- Ca2FeN2 (C2/m), (20-1) surface, ending in Ca over CaN2, from the bulk band edges: r2SCAN meta-GGA surface ionization potential 2.13 eV
- AgHg2GaS4 (I-42m): DFT (PBEsol) formation energy per atom -0.35 eV per atom
- triclinic C₁₂H₂₀CuN₁₂Na₂O₁₈ (P-1, no. 2): HSE06 hybrid DFT largest unsigned sphere-projected magnetic moment among copper sites 0.74 μB
- tetragonal YPt₅Sb (P4/mmm, no. 123): PBEsol with spin–orbit coupling unscreened plasma energy ħω_pl 2.3 eV, rms electron speed at EF 0.56 ×10⁶ m/s, total density of states at EF (spin up + spin down) 0.11 per eV per atom, EPC constant λ 0.09, transport electron-phonon coupling constant 0.10, phonon energy at which the cumulative transport electron-phonon coupling reaches half its total 10 meV
- DyFeO3 (Pnma), (001) surface, ending in 2 O over O, from the bulk band edges: r2SCAN+U (remark: 4f levels left out) surface ionization potential 5.96 eV
- MoAl5 on BeTe(001): r2SCAN with HSE06 band edges (remark: this method failed its lab check) Schottky barrier height for electrons 1.50 eV, Schottky barrier height for holes 0.91 eV
- Cd0.5Mg0.5Te/InSb on InSb(110): HSE06 with spin–orbit coupling (remark: this method failed a lab check: barrier for electrons) conduction-band edge of InSb above that of Cd₀.₅Mg₀.₅Te -0.872 eV
- orthorhombic AlI (Cmcm, no. 63), spin polarisation off: r2SCAN+U+rVV10 volume 29.5 Å^3/atom
- orthorhombic ordered Hg₀.₂₅Zn₀.₇₅S(010) slab (Pmn2₁, no. 31), outermost layer Zn₂S₂, subsurface S, from the bulk band edges: r2SCAN meta-GGA surface ionization potential 6.20 eV
- cubic VMn₂Co(110) slab (Fm-3m, no. 225), 6.0 Å thick film: MS-PBEl (remark: doubtful) DOS near EF (about ±0.2 eV) 0.472 states/eV per atom, spin polarisation near the Fermi level -35.79 %, largest atomic spin magnetic moment 3.436 μB
- orthorhombic CrSbSe₃ (Pnma, no. 62), temperature: 300 K: r2SCAN+rVV10 phonon frequency at 50% of cumulative κ_lat (grain size 100 nm) 63 1/cm, phonon frequency at 90% of cumulative κ_lat (grain size 100 nm) 133 1/cm
- cubic YScIrPd (F-43m, no. 216): r2SCAN meta-GGA formation energy per atom -0.94 eV per atom
- triclinic Y₈GaAl₇O₂₄ (P-1, no. 2): r2SCAN meta-GGA D_calc 5.47 g/cc, formation energy with respect to competing phases 8 meV/atom, energy of cohesion 6.78 eV per atom
- NbAs(001) [I4₁md]/Au(100) [Fm-3m], coincidence cell 4: r2SCAN+rVV10 minimum interfacial distance 2.61 Å
- Cd4SeS3 (Pmn21): r2SCAN+rVV10 electron occupation of the 4d subshell per cadmium atom 10, occupied Cd 4d band center relative to the valence band maximum -7.64 eV, electron occupation of the 4p subshell per selenium atom 5.2, occupied Se 4p band center relative to the valence band maximum -1.74 eV, electron occupation of the 3p subshell per sulfur atom 5.2, occupied S 3p band center relative to the valence band maximum -2.12 eV
- monoclinic Y₄AsP₂S (P2/m, no. 10): r2SCAN meta-GGA incompressibility 90 GPa